Crystal	Space group	Functional	Result
TaTiMo$_2$P$_4$	Amm2	r²SCAN	unit cell volume (16 atoms) 239.2 Å³
ZrAuZn$_2$	Fm-3m	r²SCAN	unit cell volume 262.9 Å³; number of atoms in the cell 16
C$_{20}$H$_{11}$NO$_2$	C2/c	r2SCAN+rVV10	unit cell volume (Z = 4) 1255 Å³
CsCl-type potassium fluoride	-	r²SCAN	unit cell volume 32.12 Å³; number of atoms in the cell 2
β-thorium(IV) chloride	-	PBEsol	unit cell volume (20 atoms) 535.0 Å³
Sc3V3N8	P-6	r²SCAN	unit cell volume (14 atoms) 202.0 Å³; volume per atom 14.43 Å³
LaLuTi2O6	I-42m	r²SCAN	unit cell volume 233.2 Å³; number of atoms in the cell 20
BiTeCl (bismuth telluride chloride)	Pnma	r2SCAN+rVV10	unit cell volume 392.0 Å³; number of atoms in the cell 12
white tin (elemental tin)	-	PET-OMat-S (machine-learned potential)	unit cell volume 113.9 Å³; number of atoms in the cell 4; volume per atom 28.48 Å³
cubic lead zirconium oxide	-	PET-MAD-S 1.6 (machine-learned potential)	unit cell volume 71.82 Å³; number of atoms in the cell 5; volume per atom 14.36 Å³
Bi$_3$MoO$_6$Cl$_3$	C2/m	r2SCAN+D4	unit cell volume (Z = 4) 898.0 Å³
C$_4$SiGe$_3$	R3m	MACE-MPA-0 (machine-learned potential)	unit cell volume (hexagonal axes) 322.1 Å³; number of formula units Z 3; volume per atom 13.42 Å³
AlSb (aluminium antimonide)	F-43m	PBE	unit cell volume (8 atoms) 241.2 Å³
NiCuGa$_2$	I-4m2	PBEsol	unit cell volume 99.70 Å³; number of atoms in the cell 8
MoFeIr2B2	Pmn21	PBEsol	unit cell volume (Z = 2) 135.2 Å³
Ca$_4$SeS$_3$	P2/c	r²SCAN	unit cell volume 381.4 Å³; number of formula units Z 2; volume per atom 23.84 Å³
BaBi$_2$O$_6$	P-31m	PBE0	unit cell volume 155.8 Å³; number of atoms in the cell 9
CaF2-type chromium(IV) oxide	-	PBE	unit cell volume 104.7 Å³; number of atoms in the cell 12
Na$_2$MoBr$_6$	R-3	r2SCAN+rVV10	unit cell volume (hexagonal axes, 27 atoms) 765.4 Å³
GaAlB$_2$N$_4$	Amm2	PET-OMat-S (machine-learned potential)	unit cell volume 134.2 Å³; number of formula units Z 2; volume per atom 8.389 Å³
Sr$_2$ZrO$_4$	Pbca	r²SCAN	unit cell volume 432.3 Å³; number of atoms in the cell 28; volume per atom 15.44 Å³
VIrAl$_2$	P4/mmm	PBEsol	unit cell volume (4 atoms) 55.22 Å³
Cd$_5$S$_2$Se$_3$	I-4m2	r²SCAN	unit cell volume 548.3 Å³; number of atoms in the cell 20
K4Ge(P2S6)2	C2/c	r2SCAN+rVV10	unit cell volume (84 atoms) 2128 Å³; volume per atom 25.33 Å³
NiAu	R-3m	MACE-MPA-0 (machine-learned potential)	unit cell volume (hexagonal axes, 6 atoms) 88.52 Å³
Ir$_3$Pt$_2$P$_2$	R-3m	r2SCAN+rVV10	unit cell volume (hexagonal axes) 620.3 Å³; number of atoms in the cell 42
MoAu3	Pmmn	EAM (force field)	unit cell volume (8 atoms) 138.4 Å³
ZrSe$_2$ (zirconium(IV) selenide)	Pbca	r²SCAN	unit cell volume 557.1 Å³; number of formula units Z 8
Ta$_5$CuC$_4$	P6$_3$/mmc	r²SCAN	unit cell volume 243.6 Å³; number of formula units Z 2; volume per atom 12.18 Å³
Sr$_2$HgB$_2$O$_6$	R-3m	PBE	unit cell volume (hexagonal axes) 447.3 Å³; number of atoms in the cell 33; volume per atom 13.55 Å³
Lu$_2$NiZn	Amm2	rev-vdW-DF2	unit cell volume (8 atoms) 158.1 Å³
Cs$_2$Pb$_2$Br$_5$Cl	I4/mmm	PBEsol	unit cell volume 791.8 Å³; number of atoms in the cell 20; volume per atom 39.59 Å³